Computed values

Q: What does r2SCAN give for CsPtTeO₆ (P312)?
A: The absolute local spin moment on Pt including SOC is 0.29 μ_B and the total spin magnetization with SOC is 0.94 μB per formula unit.